* AlKMgP₂ (C2/m), element: K: PBEsol, harmonic edge ratio ν_high/ν_low of the lowest-frequency vibrational band gap calculated with PBEsol (1 if no gap opens) 1, zero-point vibrational energy calculated with PBEsol 41.2 meV/atom, harmonic lattice entropy at 298 K from PBEsol phonons 146.5 J/(mol K), PBEsol potassium phonon band center 81 1/cm, K-sublattice mean force constant with the PBEsol functional 16 N/m, one-dimensional root mean square displacement of potassium atoms at 0 K (PBEsol) 0.0761 Å
* CsInSiTe₄ (P2), element: In: PET-OMAD, harmonic (on a structure that the potential relaxed and DFT didn't) MLIP ratio of the top to the bottom of the first phonon gap (1 if gapless) 1.18, ZPE (MLIP) 22.3 meV/atom, MLIP vibrational entropy S_vib at 298 K 331.1 J/(mol K), lattice specific heat C_v at 298 K (harmonic phonons, ML potential) 166.6 J/(mol K), MLIP-predicted mean indium phonon frequency 111 1/cm, rms displacement of In along one axis at 298 K from a machine-learned potential 0.153 Å
* CuNaTe (P6̄m2), element: Na: r²SCAN+rVV10, harmonic high-to-low edge ratio of the lowest-lying vibrational band gap at the r2SCAN level (1 if no gap opens) 1, r2SCAN zero-point vibrational energy 21.7 meV/atom, S_vib(298 K, r2SCAN) 128.7 J/(mol K), average vibrational frequency of Na (r2SCAN) 119 1/cm, Na-sublattice mean force constant at the r2SCAN level 20 N/m, single-axis r.m.s. atomic displacement √⟨u²⟩ of Na at T = 0 K (r2SCAN meta-GGA) 0.0808 Å
* HfKLiTe₃ (Cmcm): r²SCAN, harmonic high-to-low edge ratio of the lowest-lying vibrational band gap at the r2SCAN level (1 if no gap opens) 2.19, r2SCAN zero-point vibrational energy 25.7 meV/atom, S_vib(298 K, r2SCAN) 250.8 J/(mol K)
* B₆Co₂Nb₃ (C2/m): a learned potential, quasi-harmonic to first order, at constant pressure, on a structure that the potential relaxed and DFT didn't heat capacity at constant pressure at 300 K by a learned potential 192 J/(mol K)
* CsCuLa₂Se₄ (Cmcm), element: Cu: a learned potential, harmonic, at constant volume, on a structure that the potential relaxed and DFT didn't lattice specific heat C_v at 298 K (harmonic phonons, ML potential) 193.6 J/(mol K)
* Ge₂Ir₂La (P4/nmm): PBEsol, quasi-harmonic to first order, at constant pressure isobaric heat capacity C_p at 300 K (PBEsol) 122.5 J/(mol K)
* Mg3B5H21 (Cc): a learned potential, harmonic, on a structure that the potential relaxed and DFT didn't MLIP ratio of the top to the bottom of the first phonon gap (1 if gapless) 1.23, ZPE (MLIP) 203.5 meV/atom, MLIP vibrational entropy S_vib at 298 K 313 J/(mol K)